First-principles data

When Sc4AgInAl2 (space group R-3m) is calculated with r2SCAN, the In 5p orbital occupancy per atom is 2.5, the occupied In 5p band center relative to the Fermi level is -2.82 eV, the Al 3p orbital occupancy per atom is 2.6 and the occupied Al 3p band center relative to the Fermi level is -2.34 eV.

When TaCo2B4 (space group Immm) is calculated with LAK, the mean density of states in a window of roughly ±0.2 eV centred on EF is 0.250 states/eV per atom.

We ran r2SCAN on Y2RuF2 (space group I4/mmm) and found that its Y 4d orbital occupancy per atom is 1.6, its occupied Y 4d band center relative to the Fermi level is -2.63 eV, its Ru 4d orbital occupancy per atom is 7.6, its occupied Ru 4d band center relative to the Fermi level is -1.45 eV, its F 2p orbital occupancy per atom is 5.6 and its occupied F 2p band center relative to the Fermi level is -7.57 eV.

When Ho2NdNa3Se6 (space group C2/m, #12) is calculated with r2SCAN+rVV10, the me*[100] is 0.44 m₀, the electron effective mass me* along the b direction is 0.45 m₀ and the electron effective mass perpendicular to the ab plane is 0.65 m₀.